First-principles data

compound & symmetry & theory & remark & result \\
\hline
W$_2$GeSi$_3$ & Amm2 & r2SCAN & - & volume of the conventional unit cell 165.8 Å³; number of formula units Z 2 \\
YScHf$_2$N$_4$ & Imma & r2SCAN & - & unit-cell volume 390.7 Å³; number of formula units Z 4 \\
rutile TiO$_2$ & P4$_2$/mnm & WC & - & conventional cell volume (6 atoms) 62.36 Å³ \\
VO(AsO$_4$) & Pnma & r2SCAN & - & volume of the conventional unit cell 362.9 Å³; number of atoms in the cell 28 \\
ErRu2GaC & Cmcm & PBEsol & - & volume of the unit cell (Z = 4) 306.0 Å³ \\
Nb3TeCl7 & P3m1 & r²SCAN+D3(BJ) & - & volume of the conventional unit cell 270.1 Å³; number of formula units Z 1 \\
CoFe & P$\bar{6}$m2 & PBE & doubtful & volume of the unit cell 20.66 Å³; number of atoms in the cell 2; volume per atom 10.33 Å³ \\
Sc$_2$Sn & P4/nmm & r2SCAN & - & unit cell volume (6 atoms) 142.9 Å³ \\
Ti6AlGaC & F-43m & mBEEF & - & unit cell volume 548.0 Å³; number of atoms in the cell 36; volume per atom 15.22 Å³ \\
TiSnSi$_2$O$_8$ & Immm & PBEsol & - & volume of the unit cell (Z = 2) 228.9 Å³ \\
Li5NbO5 & C2/m & r2SCAN & - & cell volume V (Z = 4) 430.3 Å³ \\
BaGa$_2$HfO$_6$ & R$\bar{3}$ & rSCAN & - & volume of the unit cell (hexagonal axes, Z = 3) 449.3 Å³ \\
orthorhombic SrZrO$_3$ & Pnma & r2SCAN & - & cell volume V 277.8 Å³; number of formula units Z 4; volume per atom 13.89 Å³ \\
GeVO(PO$_4$) & Pna2$_1$ & HSE06 & - & unit cell volume 399.0 Å³; number of atoms in the cell 32 \\
Sr$_2$SnI$_6$ & C2/m & rVV10 & - & conventional cell volume (Z = 2) 791.2 Å³; volume per atom 43.96 Å³ \\
Ta4VCN4 & Cm & PBE & - & unit cell volume (Z = 2) 212.7 Å³ \\